Computed values

Q: What does r2SCAN meta-GGA give for LaRhGe2 (Cmcm)?
A: The orbital-resolved DOS at E_F for La 5d (eV⁻¹ per La atom) is 0.53, the orbital-resolved DOS at E_F for La 4f (eV⁻¹ per La atom) is 0.080, the orbital-resolved DOS at E_F for Rh 4d (eV⁻¹ per Rh atom) is 0.42, the orbital-resolved DOS at E_F for Ge 4s (eV⁻¹ per Ge atom) is 0.033 and the orbital-resolved DOS at E_F for Ge 4p (eV⁻¹ per Ge atom) is 0.29.

Q: What does r2SCAN meta-GGA give for delta-TaN (Fm-3m)?
A: The orbital-resolved DOS at E_F for Ta 5d (eV⁻¹ per Ta atom) is 0.58 and the orbital-resolved DOS at E_F for N 2p (eV⁻¹ per N atom) is 0.11.

Task: estimate the r2SCAN meta-GGA result for CrMo3 (No. 65).
Answer: orbital-resolved DOS at E_F for Mo 4d (eV⁻¹ per Mo atom) 0.27 and orbital-resolved DOS at E_F for Cr 3d (eV⁻¹ per Cr atom) 0.27

Q: What does r2SCAN meta-GGA give for V5RuGa2 (P-4m2)?
A: The orbital-resolved DOS at E_F for V 3d (eV⁻¹ per V atom) is 1.34, the orbital-resolved DOS at E_F for Ru 4d (eV⁻¹ per Ru atom) is 0.36, the orbital-resolved DOS at E_F for Ga 4s (eV⁻¹ per Ga atom) is 0.021 and the orbital-resolved DOS at E_F for Ga 4p (eV⁻¹ per Ga atom) is 0.27.

Q: What does r2SCAN meta-GGA give for AgPtCa (No. 74)?
A: The orbital-resolved DOS at E_F for Ca 3d (eV⁻¹ per Ca atom) is 0.21, the orbital-resolved DOS at E_F for Pt 5d (eV⁻¹ per Pt atom) is 0.16 and the orbital-resolved DOS at E_F for Ag 4d (eV⁻¹ per Ag atom) is 0.043.

Task: estimate the r2SCAN meta-GGA result for Al7Zn2Cr2 (No. 12).
Answer: orbital-resolved DOS at E_F for Cr 3d (eV⁻¹ per Cr atom) 0.96, orbital-resolved DOS at E_F for Zn 3d (eV⁻¹ per Zn atom) 0.016 and orbital-resolved DOS at E_F for Al 3p (eV⁻¹ per Al atom) 0.20

Task: estimate the r2SCAN+rVV10 result for TaSr3As4 (No. 62).
Answer: orbital-resolved DOS at E_F for Sr 4d (eV⁻¹ per Sr atom) 0.044, orbital-resolved DOS at E_F for Ta 5d (eV⁻¹ per Ta atom) 0.20, orbital-resolved DOS at E_F for As 4s (eV⁻¹ per As atom) 0.010 and orbital-resolved DOS at E_F for As 4p (eV⁻¹ per As atom) 0.10

Task: estimate the r2SCAN meta-GGA result for α-Sr2GeN2.
Answer: orbital-resolved DOS at E_F for Sr 4d (eV⁻¹ per Sr atom) 0.015, orbital-resolved DOS at E_F for Ge 4s (eV⁻¹ per Ge atom) 0.010, orbital-resolved DOS at E_F for Ge 4p (eV⁻¹ per Ge atom) 0.040 and orbital-resolved DOS at E_F for N 2p (eV⁻¹ per N atom) 0.034